Computed values

When La substituting for Ba in hexagonal antiperovskite Ba3SbN is calculated with r2SCAN+rVV10 with HSE06 band edges (remark: further charges may be stable), the charge-state transition level (+1/0) under the CBM is 0.01 eV.
We ran r2SCAN with HSE06 band edges on In substituting for Cd in orthorhombic CdGeAsP (I2_12_12_1) and found that its charge-state transition level (+1/0) under the CBM is 0.00 eV.
We ran r2SCAN with HSE06 band edges on a Cd-site vacancy in rhombohedral Rb2Cd(SeO3)2 (R-3m) (remark: further charges may be stable) and found that its charge-state transition level (+3/+2) under the CBM is 5.43 eV, its charge-state transition level (-1/-2) referenced to the VBM is 2.03 eV and its charge-state transition level (-1/-2) under the CBM is 3.42 eV.
We ran r2SCAN with HSE06 band edges on Ta substituting for Ti in tetragonal barium titanium oxide (P4mm) (remark: further charges may be stable; By its imaginary polar vibration the perfect crystal would distort at 0 K, and these numbers are for the undistorted form) and found that its charge-state transition level (+1/0) under the CBM is 0.00 eV.
We ran r2SCAN with HSE06 band edges on C vacancy in 8H-SiC (P63mc) (site 2b at 1/3 2/3 0.22) and found that its charge-state transition level (+2/+1) under the CBM is 0.98 eV, its charge-state transition level (+1/0) referenced to the VBM is 1.91 eV and its charge-state transition level (+1/0) under the CBM is 0.75 eV.
We ran r2SCAN with HSE06 band edges on La vacancy in Ca2LaNbO6 (Pc) and found that its charge-state transition level (+2/+1) under the CBM is 4.01 eV, its charge-state transition level (+1/0) referenced to the VBM is 1.49 eV and its charge-state transition level (+1/0) under the CBM is 3.62 eV.
When Ni on Ga's site in rhombohedral LaGaO3 (R-3c) is calculated with r2SCAN with HSE06 band edges (remark: further charges may be stable), the charge-state transition level (+3/+1) under the CBM is 5.34 eV, the charge-state transition level (+1/0) referenced to the VBM is 1.93 eV, the charge-state transition level (+1/0) under the CBM is 3.55 eV, the charge-state transition level (0/-1) referenced to the VBM is 2.03 eV and the charge-state transition level (0/-1) under the CBM is 3.44 eV.
We ran r2SCAN with HSE06 band edges on the Sn self-interstitial in monoclinic TiSn9O20 (C2/m) (remark: further charges may be stable) and found that its charge-state transition level (+4/+3) under the CBM is 1.04 eV, its charge-state transition level (+2/+1) referenced to the VBM is 3.20 eV, its charge-state transition level (+2/+1) under the CBM is 0.07 eV, its charge-state transition level (+1/0) referenced to the VBM is 3.25 eV and its charge-state transition level (+1/0) under the CBM is 0.02 eV.
We ran r2SCAN with HSE06 band edges on interstitial Na in wurtzite ZnO (P63mc) and found that its charge-state transition level (+1/0) under the CBM is 0.03 eV.
We ran r2SCAN with HSE06 band edges on N substituting for S in tetragonal ordered Mg0.5Hg0.25Cd0.25S (I-42m) and found that its charge-state transition level (+2/+1) under the CBM is 2.15 eV.
When Cr substituting for Cu in příbramite (copper antimony diselenide) is calculated with DD-RSH-CAM, the charge-state transition level (+1/0) under the CBM is 0.44 eV.
When vanadium substituting for Cu in chalcopyrite copper aluminum telluride is calculated with DD-RSH-CAM, the charge-state transition level (+1/0) under the CBM is 0.77 eV.